Computed values

PrCu4Al8 [I4/mmm] | r2SCAN | Eliashberg coupling constant λ: 0.25 | share of the total EPC constant due to the three lowest-frequency phonon branches: 19 % | T_c (superconducting, no 4f moments): 0.00 K | anisotropic superconducting T_c neglecting 4f magnetic moments: 0.00 K | Sommerfeld constant γ including the electron-phonon factor (1 + λ): 9.1 mJ/(K² mol of formula units) | N_↑(E_F) + N_↓(E_F): 0.24 per eV per atom
tetragonal GdMnSi [#129] | PBEsol | spin-resolved e-ph coupling parameter λ (minority spin): 0.38 | minority-spin transport electron-phonon coupling constant: 0.39
rocksalt LaTe | PBEsol+SOC | Eliashberg coupling constant λ: 0.40 | share of the total EPC constant due to the three lowest-frequency phonon branches: 79 % | T_c: 0.16 K | superconducting critical temperature T_c (anisotropic calculation): 0.19 K | superconducting transition temperature from the McMillan formula: 0.19 K | critical temperature T_c estimated with the Allen–Dynes equation: 0.19 K; vs expt.: superconducting temperature = 1.48 K (NaCl type)
hexagonal Ge3SSc5 [#193] | r2SCAN | Eliashberg coupling constant λ: 0.25 | share of the total EPC constant due to the three lowest-frequency phonon branches: 8 % | T_c: 0.00 K | superconducting critical temperature T_c (anisotropic calculation): 0.00 K | Sommerfeld constant γ including the electron-phonon factor (1 + λ): 16 mJ/(K² mol of formula units) | N_↑(E_F) + N_↓(E_F): 0.60 per eV per atom
La5Ru2 [C2/c] | r2SCAN | Eliashberg coupling constant λ: 0.87 | share of the total EPC constant due to the three lowest-frequency phonon branches: 14 % | T_c: 3.8 K | superconducting critical temperature T_c (anisotropic calculation): 3.7 K | superconducting transition temperature from the McMillan formula: 3.9 K | critical temperature T_c estimated with the Allen–Dynes equation: 4.1 K
rhombohedral BiIn2Te [#166] | r2SCAN | Eliashberg coupling constant λ: 0.67 | share of the total EPC constant due to the three lowest-frequency phonon branches: 37 % | T_c: 1.8 K | superconducting critical temperature T_c (anisotropic calculation): 1.8 K | superconducting transition temperature from the McMillan formula: 2.0 K | critical temperature T_c estimated with the Allen–Dynes equation: 2.0 K
Heusler DyPd2Sn | r2SCAN | Eliashberg coupling constant λ: 1.54 | share of the total EPC constant due to the three lowest-frequency phonon branches: 82 % | T_c (superconducting, no 4f moments): 5.7 K | anisotropic superconducting T_c neglecting 4f magnetic moments: 5.8 K | superconducting transition temperature from the McMillan equation without 4f moments: 5.4 K | critical temperature T_c from the Allen–Dynes formula with the 4f electrons treated as nonmagnetic: 6.1 K
rhombohedral AlCr3Nb2 [#166] | r2SCAN | Eliashberg coupling constant λ: 0.31 | share of the total EPC constant due to the three lowest-frequency phonon branches: 31 % | T_c: 0.00 K | superconducting critical temperature T_c (anisotropic calculation): 0.00 K | Sommerfeld constant γ including the electron-phonon factor (1 + λ): 10 mJ/(K² mol of formula units) | N_↑(E_F) + N_↓(E_F): 0.54 per eV per atom
ScRu3C [Pm-3m] | r2SCAN | Eliashberg coupling constant λ: 0.22 | share of the total EPC constant due to the three lowest-frequency phonon branches: 25 % | T_c: 0.00 K | superconducting critical temperature T_c (anisotropic calculation): 0.00 K | Sommerfeld constant γ including the electron-phonon factor (1 + λ): 6.2 mJ/(K² mol of formula units) | N_↑(E_F) + N_↓(E_F): 0.43 per eV per atom
tetragonal AlGa3Pd4Sr2 [#115] | r2SCAN | Eliashberg coupling constant λ: 0.58 | share of the total EPC constant due to the three lowest-frequency phonon branches: 48 % | T_c: 1.0 K | superconducting critical temperature T_c (anisotropic calculation): 1.1 K | superconducting transition temperature from the McMillan formula: 1.3 K | critical temperature T_c estimated with the Allen–Dynes equation: 1.3 K
Zr3O [P6322] | r2SCAN | Eliashberg coupling constant λ: 0.75 | share of the total EPC constant due to the three lowest-frequency phonon branches: 31 % | T_c: 5.9 K | superconducting critical temperature T_c (anisotropic calculation): 6.0 K | superconducting transition temperature from the McMillan formula: 6.5 K | critical temperature T_c estimated with the Allen–Dynes equation: 6.7 K